DFT results

Rb2BiNpO6 in Fm-3m by r2SCAN -> electron density-of-states effective mass 48 m₀, NC (300 K) 8.5e+21 cm⁻³, energy of the next conduction band above the lowest one 0.82 eV, mh* 6.4 m₀, hole DOS effective mass 21 m₀, Nv at 300 K 2.4e+21 cm⁻³
Cu2ZnSiTe2Se2 in C2 by r2SCAN -> electron density-of-states effective mass 0.13 m₀, NC (300 K) 1.2e+18 cm⁻³, energy of the next conduction band above the lowest one 0.82 eV, mh* 0.64 m₀, hole DOS effective mass 1.3 m₀, Nv at 300 K 3.7e+19 cm⁻³
Cs4SrSn3Se9 in R3 by r²SCAN+rVV10 -> electron density-of-states effective mass 0.44 m₀, NC (300 K) 7.4e+18 cm⁻³, energy of the next conduction band above the lowest one 0.57 eV, mh* 5.8 m₀, hole DOS effective mass 9.4 m₀, Nv at 300 K 7.3e+20 cm⁻³
zinc tantalate in Pbcn by r2SCAN -> electron density-of-states effective mass 5.3 m₀, NC (300 K) 3.1e+20 cm⁻³, energy of the next conduction band above the lowest one 0.00 eV, mh* 2.5 m₀, hole DOS effective mass 3.8 m₀, Nv at 300 K 1.9e+20 cm⁻³
Cs4GaBr7 in C2 by r²SCAN+rVV10 -> electron density-of-states effective mass 1.4 m₀, NC (300 K) 4e+19 cm⁻³, energy of the next conduction band above the lowest one 1.77 eV, mh* 30 m₀, hole DOS effective mass 16 m₀, Nv at 300 K 1.5e+21 cm⁻³
K2PtP2 in Cmcm by r²SCAN+rVV10 -> electron density-of-states effective mass 3.3 m₀, NC (300 K) 1.5e+20 cm⁻³, energy of the next conduction band above the lowest one 0.00 eV, mh* 0.41 m₀, hole DOS effective mass 3.8 m₀, Nv at 300 K 1.9e+20 cm⁻³
K4NiPd3O8 in C2/m by r²SCAN+U -> electron density-of-states effective mass 1.3 m₀, NC (300 K) 3.7e+19 cm⁻³, energy of the next same-spin conduction band above the lowest conduction band 0.22 eV, mh* 1.9 m₀, hole DOS effective mass 2.3 m₀, Nv at 300 K 8.9e+19 cm⁻³
C12H15ClN2OS in P-1 by r²SCAN+rVV10 -> electron density-of-states effective mass 11 m₀, NC (300 K) 9.5e+20 cm⁻³, energy of the next conduction band above the lowest one 0.00 eV, mh* 24 m₀, hole DOS effective mass 15 m₀, Nv at 300 K 1.4e+21 cm⁻³
TlSr2MnCl8 in P2/m by r²SCAN+U+rVV10 -> electron density-of-states effective mass 8.2 m₀, NC (300 K) 5.9e+20 cm⁻³, energy of the next same-spin conduction band above the lowest conduction band 2.55 eV, mh* 1.1 m₀, hole DOS effective mass 3.4 m₀, Nv at 300 K 1.6e+20 cm⁻³
C17H16ClNO in P21 by r²SCAN+rVV10 -> electron density-of-states effective mass 5.4 m₀, NC (300 K) 3.2e+20 cm⁻³, energy of the next conduction band above the lowest one 0.09 eV, mh* 3.9 m₀, hole DOS effective mass 5.7 m₀, Nv at 300 K 3.5e+20 cm⁻³
InO2H in Pnnm by r2SCAN -> electron density-of-states effective mass 0.26 m₀, NC (300 K) 3.4e+18 cm⁻³, energy of the next conduction band above the lowest one 4.75 eV, mh* 2.8 m₀, hole DOS effective mass 7.8 m₀, Nv at 300 K 5.5e+20 cm⁻³
CaSeO4 in Cmce by r2SCAN -> electron density-of-states effective mass 0.58 m₀, NC (300 K) 1.1e+19 cm⁻³, energy of the next conduction band above the lowest one 0.95 eV, mh* 4.1 m₀, hole DOS effective mass 4.4 m₀, Nv at 300 K 2.3e+20 cm⁻³